{"formula": "YNiSiN", "sg": "P4/nmm, No. 129", "xc": "r2SCAN", "wavelength (dip in reflectance) [nm]": 650, "reflectance (dip in reflectance) [%]": 22}
{"formula": "BaNi2SnSb", "sg": "P4/nmm, No. 129", "xc": "r2SCAN", "wavelength (dip in reflectance) [nm]": 460, "reflectance (dip in reflectance) [%]": 29}
{"formula": "La2CuN2F2", "sg": "I4/mmm, No. 139", "xc": "r2SCAN", "wavelength (dip in reflectance) [nm]": 550, "reflectance (dip in reflectance) [%]": 12}
{"formula": "SrInGe", "sg": "P6_3/mmc, No. 194", "xc": "r2SCAN", "wavelength (dip in reflectance) [nm]": 430, "reflectance (dip in reflectance) [%]": 45}
{"formula": "CuIn2Ga8", "sg": "P4/mmm, No. 123", "xc": "r2SCAN", "wavelength (dip in reflectance) [nm]": 510, "reflectance (dip in reflectance) [%]": 81}
{"formula": "Ta2Co2Au", "sg": "P4/mbm, No. 127", "xc": "r2SCAN", "wavelength (dip in reflectance) [nm]": 740, "reflectance (dip in reflectance) [%]": 48}
{"formula": "YAu2Al2", "sg": "P4/nmm, No. 129", "xc": "r2SCAN", "wavelength (dip in reflectance) [nm]": 410, "reflectance (dip in reflectance) [%]": 39}
{"formula": "ordered Ba0.5Sr0.5In3", "sg": "Pmm2, No. 25", "xc": "r2SCAN", "wavelength (dip in reflectance) [nm]": 570, "reflectance (dip in reflectance) [%]": 62}
{"formula": "MgRuSi", "sg": "I4mm, No. 107", "xc": "r2SCAN", "wavelength (dip in reflectance) [nm]": 540, "reflectance (dip in reflectance) [%]": 45}
{"formula": "Sc2InAl2", "sg": "Cmmm", "xc": "r2SCAN", "wavelength (dip in reflectance) [nm]": 460, "reflectance (dip in reflectance) [%]": 48}
{"formula": "Sc3Ni2Zn", "sg": "P4/mmm, No. 123", "xc": "r2SCAN", "wavelength (dip in reflectance) [nm]": 580, "reflectance (dip in reflectance) [%]": 33}
{"formula": "ordered Sc3.5In1.5N", "sg": "Cmmm, No. 65", "xc": "r2SCAN", "wavelength (dip in reflectance) [nm]": 520, "reflectance (dip in reflectance) [%]": 46}
{"formula": "YTa2Ga4", "sg": "I4/mmm, No. 139", "xc": "r2SCAN", "wavelength (dip in reflectance) [nm]": 440, "reflectance (dip in reflectance) [%]": 46}
{"formula": "ScAg2Ga2", "sg": "R-3m, No. 166", "xc": "r2SCAN", "wavelength (dip in reflectance) [nm]": 420, "reflectance (dip in reflectance) [%]": 48}
{"formula": "ordered SrAu2In1.5Al0.5", "sg": "P-4m2, No. 115", "xc": "r2SCAN", "wavelength (dip in reflectance) [nm]": 740, "reflectance (dip in reflectance) [%]": 65}
{"formula": "TiCoNiIn", "sg": "F-43m", "xc": "r2SCAN", "wavelength (dip in reflectance) [nm]": 550, "reflectance (dip in reflectance) [%]": 39}
{"formula": "LaNiAl5", "sg": "P4/mmm, No. 123", "xc": "r2SCAN", "wavelength (dip in reflectance) [nm]": 650, "reflectance (dip in reflectance) [%]": 51}
{"formula": "CoPdAs", "sg": "P4/nmm, No. 129", "xc": "r2SCAN", "wavelength (dip in reflectance) [nm]": 400, "reflectance (dip in reflectance) [%]": 43}
{"formula": "LaY2Rh2", "sg": "Cmcm, No. 63", "xc": "r2SCAN", "wavelength (dip in reflectance) [nm]": 420, "reflectance (dip in reflectance) [%]": 48}
{"formula": "Ba2AuZn3In4", "sg": "P-4m2", "xc": "r2SCAN", "wavelength (dip in reflectance) [nm]": 410, "reflectance (dip in reflectance) [%]": 53}
{"formula": "TlCu6O8Br", "sg": "Fm-3m, No. 225", "xc": "r2SCAN", "wavelength (dip in reflectance) [nm]": 650, "reflectance (dip in reflectance) [%]": 27}
{"formula": "BaPdGaAl", "sg": "R3m, No. 160", "xc": "r2SCAN", "wavelength (dip in reflectance) [nm]": 420, "reflectance (dip in reflectance) [%]": 28}
{"formula": "HfAg2Zn3", "sg": "P4/mmm", "xc": "r2SCAN", "wavelength (dip in reflectance) [nm]": 420, "reflectance (dip in reflectance) [%]": 40}
{"formula": "RhCu3", "sg": "Pm-3m, No. 221", "xc": "r2SCAN", "wavelength (dip in reflectance) [nm]": 440, "reflectance (dip in reflectance) [%]": 54}
{"formula": "K3Ga2As2", "sg": "Immm, No. 71", "xc": "r2SCAN+rVV10", "wavelength (dip in reflectance) [nm]": 490, "reflectance (dip in reflectance) [%]": 26}
{"formula": "Ca3Ni4Si4N3", "sg": "I4/mmm, No. 139", "xc": "r2SCAN", "wavelength (dip in reflectance) [nm]": 410, "reflectance (dip in reflectance) [%]": 28}
{"formula": "Ni2BiTe", "sg": "P-6m2, No. 187", "xc": "r2SCAN", "wavelength (dip in reflectance) [nm]": 490, "reflectance (dip in reflectance) [%]": 45}
{"formula": "CaY2MgAu4", "sg": "R-3m, No. 166", "xc": "r2SCAN", "wavelength (dip in reflectance) [nm]": 520, "reflectance (dip in reflectance) [%]": 38}
{"formula": "YRhAl3", "sg": "Pnma, No. 62", "xc": "r2SCAN", "wavelength (dip in reflectance) [nm]": 500, "reflectance (dip in reflectance) [%]": 40}
{"formula": "CaIr6Ge3Si", "sg": "P-6m2, No. 187", "xc": "r2SCAN", "wavelength (dip in reflectance) [nm]": 430, "reflectance (dip in reflectance) [%]": 43}
{"formula": "ScMg3Pt12", "sg": "P4/mmm, No. 123", "xc": "r2SCAN", "wavelength (dip in reflectance) [nm]": 610, "reflectance (dip in reflectance) [%]": 55}
{"formula": "SrZn3Al", "sg": "I4mm, No. 107", "xc": "r2SCAN", "wavelength (dip in reflectance) [nm]": 410, "reflectance (dip in reflectance) [%]": 43}